r2SCAN run on ZrTaAlC (space group P-6m2) finished: unscreened Drude plasma energy = 3.50 eV, smallest principal Drude plasma energy ħω_p = 2.94 eV, lowest plasmon energy = 18.60 eV, opaque-surface solar absorptance α_sol = 48 %, T_vis of a 10 nm film = 27 %, spectral width of the hyperbolic regime = 0.00 eV
r2SCAN run on SrMgAu2Ga (space group I-4m2) finished: unscreened Drude plasma energy = 5.38 eV, smallest principal Drude plasma energy ħω_p = 4.53 eV, lowest plasmon energy = 10.03 eV, plasmonic FOM (−Re ε/Im ε) at 633 nm = 1.5, opaque-surface solar absorptance α_sol = 28 %, T_vis of a 10 nm film = 40 %
r2SCAN run on NiSn₂Te₂F₂ (space group P4̄m2) finished: unscreened Drude plasma energy = 3.63 eV, smallest principal Drude plasma energy ħω_p = 0.43 eV, lowest plasmon energy = 1.34 eV, width of the transparency window above the plasmon = 0.00 eV, opaque-surface solar absorptance α_sol = 55 %, T_vis of a 10 nm film = 36 %
r2SCAN run on Ni2AuSn (space group Pmmn) finished: unscreened Drude plasma energy = 6.18 eV, smallest principal Drude plasma energy ħω_p = 5.86 eV, lowest plasmon energy = 13.42 eV, opaque-surface solar absorptance α_sol = 41 %, T_vis of a 10 nm film = 36 %, spectral width of the hyperbolic regime = 0.00 eV
r2SCAN run on MgZn₂Ga₂ (space group I4/mmm) finished: unscreened Drude plasma energy = 7.42 eV, smallest principal Drude plasma energy ħω_p = 4.30 eV, lowest plasmon energy = 13.13 eV, plasmonic FOM (−Re ε/Im ε) at 633 nm = 0.22, opaque-surface solar absorptance α_sol = 27 %, T_vis of a 10 nm film = 7 %
r2SCAN run on Ba₂Ag₄SbAs₃ (space group P4̄m2) finished: unscreened Drude plasma energy = 3.93 eV, smallest principal Drude plasma energy ħω_p = 1.36 eV, lowest plasmon energy = 1.80 eV, width of the transparency window above the plasmon = 0.00 eV, opaque-surface solar absorptance α_sol = 52 %, T_vis of a 10 nm film = 39 %
r2SCAN run on Ti₃SnO (space group Pm3̄m) finished: unscreened Drude plasma energy = 4.02 eV, lowest plasmon energy = 8.56 eV, plasmonic FOM (−Re ε/Im ε) at 633 nm = 0.48, opaque-surface solar absorptance α_sol = 42 %, T_vis of a 10 nm film = 29 %, mean ε2 over 800–2500 nm (interband only, no Drude term) = 32
r2SCAN run on Y3Au4Al2 (space group C2/m) finished: unscreened Drude plasma energy = 4.01 eV, smallest principal Drude plasma energy ħω_p = 3.11 eV, lowest plasmon energy = 12.94 eV, plasmonic FOM (−Re ε/Im ε) at 633 nm = 0.47, opaque-surface solar absorptance α_sol = 39 %, T_vis of a 10 nm film = 35 %